{"formula": "Mo3Ta", "sg": "P4/mmm, no. 123", "xc": "DFT-PBEsol", "electronic DOS in a window of about ±0.2 eV centered on the Fermi energy [states/eV per atom]": 0.490, "mean magnitude of the group velocity on the Fermi surface [10⁵ m/s]": 6.929, "directionally averaged bare plasma frequency [eV]": 7.782, "free-carrier plasma energy in the ab plane [eV]": 7.774, "Drude ħω_p (c-axis component) [eV]": 7.797, "directionally averaged resistivity–mean free path product [10⁻¹⁶ Ω m²]": 7.215}
{"formula": "YNiGe2", "sg": "Cmcm", "xc": "PET-OMAD", "(∂P/∂T)_V at 300 K (MLIP) [MPa/K]": 3.93}
{"formula": "MoPoTe", "sg": "Pnma, no. 62", "xc": "DFT-r2SCAN", "static dielectric constant": 17}
{"formula": "AlNi", "case": "thin (110)-oriented layer, film thickness ~12 Å", "xc": "DFT-PBE", "work function Φ [eV]": 4.8}